SrTl₂I₄ [#139]
functional: r²SCAN+rVV10, harmonic, at constant volume
harmonic heat capacity at 298 K by r2SCAN: 173.6 J/(mol K)

SrCd2As2 [P-3m1]
functional: PET-OMAD-S (machine-learned potential)
lowest optical phonon at the zone centre (negative if imaginary): 61.01 cm⁻¹
mean linear thermal expansion coefficient at 300 K: 14.61 10⁻⁶/K
thermal expansion coefficient across the c axis at 300 K: 12.33 10⁻⁶/K
thermal expansion coefficient along the c axis at 300 K: 19.18 10⁻⁶/K
mean Grüneisen parameter at 300 K: 1.387
heat capacity at constant pressure at 300 K: 123.25 J/(mol K)

PtAg [#164]
functional: PET-OMAD-S (machine-learned potential)
entropy at 298.15 K: 80.30 J/(mol K)

ZnSrAsF [#129]
functional: GGA-PBEsol
lowest optical phonon at the zone centre (negative if imaginary): 74.59 cm⁻¹
mean linear thermal expansion coefficient at 300 K: 16.63 10⁻⁶/K
mean Grüneisen parameter at 300 K: 1.408
heat capacity at constant pressure at 300 K: 96.00 J/(mol K)
entropy at 298.15 K: 136.56 J/(mol K)

NbSbO₄F₂ [#1]
functional: PET-OMAD, quasi-harmonic to first order, at constant pressure, on a structure that the potential relaxed and DFT didn't
heat capacity at constant pressure at 300 K by a learned potential: 156.8 J/(mol K)

Tl₄La₃Ge [#140]
functional: a learned potential, quasi-harmonic to first order, at constant pressure, on a structure that the potential relaxed and DFT didn't
heat capacity at constant pressure at 300 K by a learned potential: 200.8 J/(mol K)

Re₃FeTi₄ [#229]
functional: GGA-PBEsol
mean linear thermal expansion coefficient at 300 K: 6.410 10⁻⁶/K
mean Grüneisen parameter at 300 K: 1.670
heat capacity at constant pressure at 300 K: 188.00 J/(mol K)
entropy at 298.15 K: 227.28 J/(mol K)

antifluorite Be₂B
functional: PET-OMAD-S (machine-learned potential)
lowest optical phonon at the zone centre (negative if imaginary): 505.6 cm⁻¹
mean linear thermal expansion coefficient at 300 K: 6.106 10⁻⁶/K
mean Grüneisen parameter at 300 K: 0.788
heat capacity at constant pressure at 300 K: 45.75 J/(mol K)
entropy at 298.15 K: 25.734 J/(mol K)

rock-salt RbF [Fm-3m], at 1 GPa
functional: GGA-PBEsol
mean linear thermal expansion coefficient at 300 K: 28.17 10⁻⁶/K
mean Grüneisen parameter at 300 K: 1.553
heat capacity at constant pressure at 300 K: 49.80 J/(mol K)
entropy at 298.15 K: 78.36 J/(mol K)
measured: RbF (B1, Fm-3m) at ambient pressure: heat capacity 50.5 J/(mol K) (298.15 K); RbF (Fm-3m) at ambient pressure: Grüneisen parameter 1.43, standard entropy 74 J/(mol K) (298 K); RbF (NaCl structure, Fm-3m) at ambient pressure: linear thermal expansion coefficient 34 10⁻⁶/K (298 K, dilatometer)

Lu₂ZrO₈Se [#82]
functional: PBEsol, harmonic
ratio of the lowest phonon gap's upper edge to its lower (1 if there is no gap) by PBEsol: 1.1
zero-point energy by PBEsol: 67.2 meV per atom
vibrational entropy at 298 K by PBEsol: 239 J/(mol K)

GaTa₅Hf₂ [#123]
functional: PET-OMat, harmonic, at constant volume, on a structure that the potential relaxed and DFT didn't
harmonic heat capacity at 298 K by a learned potential: 194.4 J/(mol K)

Os₂LaSrN₄ [#123]
functional: a learned potential, harmonic, on a structure that the potential relaxed and DFT didn't
ratio of the lowest phonon gap's upper edge to its lower (1 if there is no gap) by a learned potential: 1.04
zero-point energy by a learned potential: 63.0 meV per atom
vibrational entropy at 298 K by a learned potential: 182.4 J/(mol K)

MgSn2Sb2 [R-3m]
functional: a learned potential, quasi-harmonic to first order, at constant pressure, on a structure that the potential relaxed and DFT didn't
heat capacity at constant pressure at 300 K by a learned potential: 124.0 J/(mol K)

ZnIr₂Ti [#225], element: Zn
functional: PBEsol, harmonic, at constant volume
harmonic heat capacity at 298 K by PBEsol: 92.8 J/(mol K)

wurtzite MgS
functional: PET-OMAD-S (machine-learned potential)
lowest optical phonon at the zone centre (negative if imaginary): 79.17 cm⁻¹
mean linear thermal expansion coefficient at 300 K: 7.682 10⁻⁶/K
mean Grüneisen parameter at 300 K: 0.778
heat capacity at constant pressure at 300 K: 44.32 J/(mol K)
entropy at 298.15 K: 53.62 J/(mol K)
measured: MgS (Fm-3m): heat capacity 45.6 J/(mol K) (298 K), standard entropy 50.33 J/(mol K) (298.15 K); MgS (cubic, Fm-3m): linear thermal expansion coefficient 14.6 10⁻⁶/K

lonsdaleite Ge, pressurized to 3 GPa
functional: GGA-PBEsol
lowest optical phonon at the zone centre (negative if imaginary): 45.83 cm⁻¹
mean linear thermal expansion coefficient at 300 K: 4.069 10⁻⁶/K
thermal expansion coefficient across the c axis at 300 K: 3.817 10⁻⁶/K
thermal expansion coefficient along the c axis at 300 K: 4.574 10⁻⁶/K
mean Grüneisen parameter at 300 K: 0.580
heat capacity at constant pressure at 300 K: 22.99 J/(mol K)
measured: Ge (Fd-3m): linear thermal expansion coefficient 5.8 10⁻⁶/K (p-type); Ge (Fd-3m) at ambient pressure: linear thermal expansion coefficient 6.1 10⁻⁶/K (273 to 373 K), Grüneisen parameter 0.76 (high-temperature value, thermal expansion); Ge (diamond cubic, Fd-3m) at ambient pressure: heat capacity 22.2 J/(mol K) (293 K); Ge (diamond, Fd-3m) at ambient pressure: linear thermal expansion coefficient 5.8 10⁻⁶/K